Crystal & Symmetry & System & Method & Remark & Result & lab value \\
\hline
Cs3IO5 & Cmcm & O_{i}, in equilibrium with the phases into which the crystal would decompose & r2SCAN with HSE06 band edges & - & ΔEf(q = -1) with the Fermi energy at the VBM 3.19 eV; ΔEf(q = -2) with the Fermi energy at the VBM 5.83 eV & - \\
Ac2Tl3SbTe6 & C2/m & - & r2SCAN+rVV10 & - & mean atomic volume 38 Å³ per atom & - \\
SnPd2Sr2 & C2/c & - & DFT (r2SCAN) & - & width of the hyperbolic region 0.00 eV; mean imaginary part of the interband dielectric function from 800 to 2500 nm 26 & - \\
HfSnO3 & R3m & -4.5% biaxial strain in the (0001) plane & DFT (LDA) & - & frequency of the lowest Γ-point optical mode (negative values denote imaginary frequencies) 131.5 cm-1; mean high-frequency relative permittivity 5.979; directionally averaged long-wavelength refractive index 2.445; ne − no -0.043 & - \\
In4AgAu & P2/m & on the lattice of AuAgSn4 & LDA (VWN) & - & density of states N(E) averaged over approximately EF ± 0.2 eV 0.379 states/eV per atom & - \\
Sn3Ge5 & P-43m & - & DFT (LDA) & - & E_form 0.1 eV/atom & - \\
zinc-blende SiC & - & +1.5% biaxial strain in the (110) plane & GFN1-xTB (tight binding) & - & strain energy 7.184 meV/atom; mean biaxial stress (tension positive) 6.670 GPa & - \\
Pt3Mg2O8 & R-3m & - & r2SCAN + SOC & - & r2SCAN band gap with spin-orbit coupling 2.17 eV & - \\
AuCoSc2 & P4/mmm & - & DFT (r2SCAN) & - & Vzz at the Sc nucleus 0.23 ×10²¹ V/m²; quadrupole asymmetry parameter for scandium 0.00; Sc quadrupolar coupling magnitude 1.23 MHz; position of the highest-frequency peak in the scandium NQR spectrum 0.264 MHz; Vzz at the Co nucleus 1.44 ×10²¹ V/m²; quadrupole asymmetry parameter for cobalt 0.00 & - \\
Cu2PS4 & I-4 & - & DFT (r2SCAN) & - & shear modulus 26 GPa; Young's modulus E 68 GPa & - \\
Pu2BaK2O7 & I4/mmm & - & DFT (r2SCAN) & - & hull distance 11 meV/atom; cohesion energy 5.34 eV/atom; crystallographic density Dx 6.57 g/cm³; formation energy with SOC -2.885 eV/atom & - \\
InIrF6 & R-3 & - & DFT (LDA) & - & frequency of the lowest Γ-point optical mode (negative values denote imaginary frequencies) 141.8 cm-1 & - \\
C18H11IN2O & P-1 & - & r2SCAN+rVV10 & - & C 2p orbital occupancy per atom 2.7; DOS-weighted average of E − E_VBM over occupied C 2p states -5.12 eV; H 1s orbital occupancy per atom 0.7; DOS-weighted average of E − E_VBM over occupied H 1s states -6.15 eV; O 2p orbital occupancy per atom 4.6; DOS-weighted average of E − E_VBM over occupied O 2p states -3.32 eV & - \\
AuBa2S2Br & R-3m & - & DD-RSH-CAM & - & calculated lowest direct bandgap 4.902 eV & - \\
Pd2Rh3V3 & Immm & - & DFT (r2SCAN) & - & V 3d partial density of states at the Fermi level per eV per V atom 1.15; Rh 4d partial density of states at the Fermi level per eV per Rh atom 0.49; Pd 4d partial density of states at the Fermi level per eV per Pd atom 0.37 & - \\
Cu2Pd3 & R-3m & - & DFT (r2SCAN) & - & E_form 0.0 eV/atom & - \\
Al8P5Sb3 & Amm2 & - & PET-OMat-S (machine-learned potential) & - & E_form -0.4 eV/atom & - \\
BaBiO(AsO4) & P-1 & - & r2SCAN shifted to the HSE06 gap & - & long-wavelength index of refraction 1.90; clamped-ion dielectric permittivity ε(∞) 3.59; refractive index at 589 nm 1.94; birefringence Δn at long wavelengths 0.050; Δn at 589 nm 0.057; Abbe number 31 & - \\
P-3m1 AgScSe2(10-12)/C2/c Al2Ge2O7(100) & - & - & r2SCAN+rVV10 with HSE06 band edges & - & valence band offset Ev(AgScSe2) − Ev(Al2Ge2O7) 3.28 eV; conduction band offset Ec(AgScSe2) − Ec(Al2Ge2O7) -1.03 eV & - \\
CsLuFeO3 & Cmcm & - & r2SCAN+U & - & calculated VBM–CBM gap 1.9 eV & - \\
V2Mg3O8 & Cmce & - & DFT (r2SCAN) & - & average total dielectric constant (electronic + ionic) 8.7; average polar optical phonon (POP) energy 81 meV; ⟨ħω_ph⟩ 53 meV & static permittivity 9.4 (ceramic, microwave frequency) \\
CuZnS2O8 & P21/c & - & DFT (r2SCAN) & - & rms atomic displacement of copper per Cartesian direction at 298 K 0.098 Å; rms atomic displacement of zinc per Cartesian direction at 298 K 0.091 Å; rms atomic displacement of sulfur per Cartesian direction at 298 K 0.075 Å; rms atomic displacement of oxygen per Cartesian direction at 298 K 0.100 Å & - \\
CsNaPaS3 & P21/m & - & r2SCAN+rVV10 & - & DOS-weighted average of E − E_VBM over occupied S 3p states -3.28 eV & - \\
Fe2CaSi2 & I4/mmm & - & DFT (r2SCAN) & - & mean atomic volume 16 Å³ per atom & - \\
Pt5Mg4Y & P4/mmm & - & DFT (r2SCAN) & metallic, and in good metals electrons carry most of the heat & bulk modulus divided by modulus of rigidity 4.53; longitudinal sound velocity 3.78 km s⁻¹; transverse wave speed cT 1.56 km s⁻¹; mean sound velocity vm 1.77 km s⁻¹; Debye temperature 206 K; theoretical minimum κL 0.59 W/mK & - \\
Zn3HgSe4 & Pmn21 & interchange of one Hg atom and one Zn atom, charge: 0 & r2SCAN+rVV10 & - & antisite pair formation energy (nearby sites) 0.11 eV & - \\
HfZrO4 & Pc & Al on Zr's site next to Sc on Hf's site, an ordered alloy & DFT (r2SCAN) & Al_Zr–Sc_Hf can rearrange into a lower defect & complex binding energy ((Al_{Zr}–Sc_{Hf})[-2] from Al_{Zr}[-1] + Sc_{Hf}[-1], energy released on pairing) -0.08 eV & - \\
SnSc2Se4 & Fd-3m & on the lattice of Sc2GeSe4 & hybrid DFT (HSE06) & - & calculated lowest direct bandgap 1.101 eV & - \\
Ta3N5 & Cmcm & interstitial H, in the growth that favours it most & r2SCAN with HSE06 band edges & - & midgap formation energy 0.29 eV & - \\
SnHf3 & P63/mmc & - & hybrid DFT (HSE06) & - & calculated VBM–CBM gap 0.0 eV & - \\
InAsSe3 & Cmc21 & - & r2SCAN+rVV10 & - & mean Bader atomic volume of indium 16.8 Å^3; mean Bader atomic volume of arsenic 17.9 Å^3; mean Bader atomic volume of selenium 29.6 Å^3 & - \\
moganite (SiO2) & C2/c & - & DFT (r2SCAN) & - & Fröhlich coupling constant α for electrons 1.61; electron polaron binding energy 172 meV; electron effective mass including polaronic renormalisation 0.68 m_0; hole Fröhlich coupling constant 5.48; mean longitudinal optical phonon energy 104 meV & - \\